Simulation summary

At the r2SCAN+rVV10 with HSE06 band edges level, a tetragonal PbTiO₃(100)/cubic Na₂O(111) junction, coincidence cell 2 shows a valence band offset (PbTiO₃ relative to Na₂O) of 0.924 eV and a conduction band offset (PbTiO₃ relative to Na₂O) of 0.189 eV.
According to DFT-r2SCAN, orthorhombic La₅Ti₅O₁₇ in Pnnm has a minimum titanium–oxygen bond distance d_min of 1.80 angstrom and a minimum lanthanum–oxygen bond distance d_min of 2.41 angstrom.
According to DFT-PBEsol, tetragonal Ti₃Au in I4/mmm (using the Ti₃Cu cell parameters) has a near-Fermi-level density of states (DOS, window half-width ≈ 0.2 eV) of 1.308 states/eV per atom, a directionally averaged bare plasma frequency of 4.042 eV, a free-carrier plasma energy in the ab plane of 4.470 eV, a Drude ħω_p (c-axis component) of 3.006 eV, a (ρλ)_avg over directions of 8.983 10⁻¹⁶ Ω m² and a ρλ perpendicular to the c-axis of 7.682 10⁻¹⁶ Ω m².
According to DFT-r2SCAN, hexagonal Y₆RuGa₂ in P6̄2m has a bulk resistivity times mean free path along the axis where the product is largest of 27.1 ×10⁻¹⁶ Ω m².
At the DFT-r2SCAN level, orthorhombic Cu₃Ag in Cmcm shows an avg. Bader charge (Cu) of 0.05 e and an avg. Bader charge (Ag) of -0.14 e.
According to DFT-r2SCAN, tetragonal Ca₂Ag₃Zn₅ in P4̄m2 has an absorption cross section per particle volume (C_abs/V) for a small sphere immersed in water, 400 to 700 nm of 24 μm²/μm³ and an absorption cross section per particle volume (C_abs/V) for a small sphere immersed in water, 700 to 1350 nm of 2.4 μm²/μm³.
At the DFT-HSE06 level, the neutral point defect V_B (3-fold site) in monoclinic CaB₂S₄ in Cc (simulation box of 42 atoms) (remark: doubtful: the result may have an error that comes from the set-up or the analysis) shows a largest on-site spin moment of 0.289 Bohr magnetons.
According to optB88-vdW, rhombohedral Lu₂Al₂GaN₅ in R3̄m has an E_form of -1.32 eV per atom.
At the DFT-HSE06 level, the V_Sc-N_O complex in C-type scandium oxide shows a (0/3-) defect level above the top of the valence band of 3.18 eV, a (0/3-) defect level below the bottom of the conduction band of 2.52 eV, a (3-/4-) defect level above the top of the valence band of 3.80 eV and a (3-/4-) defect level below the bottom of the conduction band of 1.90 eV.
At the r2SCAN+rVV10 level, tetragonal Hg₄Te₂SeS in I4̄2m shows a reflectance at 450 nm of 31 %, a reflectance at 550 nm of 32 %, a reflectance at 633 nm of 34 % and a reflectance at 650 nm of 34 %.
According to r2SCAN+rVV10, orthorhombic FeSe₂(010) on a monoclinic ZnV₂O₆(001) substrate has a W_sep of 0.76 J m⁻², a minimum interfacial distance of 2.09 angstrom and an interfacial dipole energy of 0.34 eV.
At the DFT-PBE level, β-pyrochlore CsOs₂O₆ shows an E_form of -1.24 eV per atom.
According to DFT-PBEsol, the (11-20) surface of NaLiZnTe2 in P3m1 (6.6 Å film) has a VBM depth below vacuum of 5.06 eV.
According to DFT-r2SCAN, FeCoAl3 in P4mm (remark: the magnetic order is undecided) has a magnetization M of 0.02 μB/atom.
According to DFT-r2SCAN, orthorhombic PrPt in Cmcm (remark: 4f levels left out) has a theoretical E_gap of 0.00 eV.
At the r2SCAN+rVV10 with HSE06 band edges level, monolayer Sb2Te3 on Tl(10-10) (remark: this method failed a lab check: a barrier's change between two contacts, against spectra) shows a φBn of -0.294 eV and a φBp of 1.03 eV.